| Formula | Space group | Functional | Result |
|---|---|---|---|
| CoV3O8 | P1 | r2SCAN+U | Weiss temperature -94 K |
| CuNi2SeS2 | Cmc21 | r2SCAN | Weiss temperature -227 K |
| CoSc2O4 | Fd-3m | r2SCAN+U | Weiss temperature -18 K |
| MgVO2 | Fd-3m | r2SCAN | Weiss temperature -1510 K |
| KMnSnCl5 | C2/c | r2SCAN+U+rVV10 | Weiss temperature -5.3 K |
| FrMnVF6 | Imma | r2SCAN+U | Weiss temperature -18 K |
| Ti3SeBr4Cl3 | P3 | r2SCAN+U+rVV10 | Weiss temperature 45 K |
| FeHfTaO6 | P42nm | r2SCAN+U | Weiss temperature -24 K |
| CaV4O9 | P4/n | r2SCAN+U | Weiss temperature -6.5 K |
| CaWF5 | C2/c | r2SCAN+U | Weiss temperature -7.8 K |
| RbCrIO6 | C2 | r2SCAN | Weiss temperature -35 K |
| LiTlNiF6 | P42nm | r2SCAN+U | Weiss temperature -2.4 K |
| Tl2NbCl6 | I4/mmm | r2SCAN+rVV10 | Weiss temperature -29 K |
| ZnFe2Cl8 | C2/m | r2SCAN+U+rVV10 | Weiss temperature -43 K |
| Y3VO6 | R-3 | r2SCAN+U | Weiss temperature 1.4 K |
| NaCaMn2(HPO4)2(PO4) | C2/c | r2SCAN+U | Weiss temperature -32 K |
| HfCoCuGa | F-43m | r2SCAN | Weiss temperature -269 K; magnon band width 146 meV |
| Ni3Mn3Te2O16 | Cm | r2SCAN+U | Weiss temperature 11 K |